Calculated properties

Formula	Symmetry	Functional	Remark	Result
rhombohedral SrPtF₆	R3̄m	HSE	-	volume of the conventional unit cell (hexagonal axes, Z = 3) 326.8 Å³; volume per atom 13.62 Å³
tetragonal MoRh₆Al	P4/mmm	r2SCAN+SOC	-	unit-cell volume 110.7 Å³; number of atoms in the cell 8; volume per atom 13.83 Å³
monoclinic Li₂NbO₃	C2/m	GGA-PBEsol	-	conventional cell volume 226.7 Å³; number of formula units Z 4; volume per atom 9.447 Å³
tetragonal ordered Hg₀.₅Zn₀.₅Te	P4̄m2	revPBE+D3(BJ)	-	volume of the unit cell (4 atoms) 124.9 Å³
orthorhombic WMoBeB	Amm2	r²SCAN	-	unit cell volume 86.32 Å³; number of formula units Z 2
triclinic KTiI₃	P1	r2SCAN+U+rVV10	-	unit cell volume (Z = 6) 1150 Å³
tetragonal Tl₅Br₄I	I4/mmm	GGA-PBEsol	-	unit cell volume 725.3 Å³; number of formula units Z 2; volume per atom 36.26 Å³
cubic HgLaScCd	F4̄3m	GGA-PBEsol	-	cell volume (16 atoms) 402.5 Å³
orthorhombic LiCdBi	Cmcm	r2SCAN+rVV10	-	unit cell volume 286.7 Å³; number of atoms in the cell 12
V2WMoS8	Pmm2	LDA	-	unit cell volume 196.3 Å³; number of atoms in the cell 12; volume per atom 16.36 Å³
monoclinic K₂Cr₂TiTe₆	C2/m	r2SCAN+rVV10	-	unit cell volume (22 atoms) 681.3 Å³
rhombohedral AlIn₃NSb₃	R3m	PET-OMat-S+D3(BJ) (machine-learned potential)	-	cell volume V (hexagonal axes, Z = 3) 655.5 Å³
tetragonal ordered SnS₀.₅Se₀.₅	P4/mmm	GGA-PBE	-	conventional cell volume 105.7 Å³; number of atoms in the cell 4; volume per atom 26.42 Å³
orthorhombic Ti₆Re₅Ir	Immm	r²SCAN	-	cell volume (24 atoms) 357.8 Å³
Sc2GeC	P63/mmc	r²SCAN	-	volume of the conventional unit cell 133.2 Å³; number of formula units Z 2
tetragonal Sc₄FeAl₃	P4/mmm	r²SCAN	-	volume of the unit cell (8 atoms) 148.4 Å³
orthorhombic NiAl₂	Cmcm	r2SCAN+SOC	-	cell volume 157.1 Å³; number of formula units Z 4; volume per atom 13.09 Å³
orthorhombic Sr₄Fe₂Ga₂O₁₁	Cmmm	r2SCAN+U	-	cell volume (Z = 2) 455.6 Å³; volume per atom 11.99 Å³
orthorhombic Ga₉Sb₇H₂Te₂	Amm2	r2SCAN+D4	-	cell volume (Z = 2) 1097 Å³
tetragonal Sr₈AlRh₃O₁₆	I4̄2m	r²SCAN	-	conventional cell volume 752.1 Å³; number of formula units Z 2
Si7Ge	I-42m	r²SCAN	-	unit cell volume 326.4 Å³; number of formula units Z 2
rhombohedral SnZnSSe	R3m	rev-vdW-DF2	-	unit cell volume (hexagonal axes) 313.2 Å³; number of formula units Z 3; volume per atom 26.10 Å³
NiAgAu2In2	P3m1	PET-OMat-S (machine-learned potential)	-	unit cell volume 109.8 Å³; number of formula units Z 1
AcAg2BS4	I222	HSE	doubtful	cell volume V (16 atoms) 322.2 Å³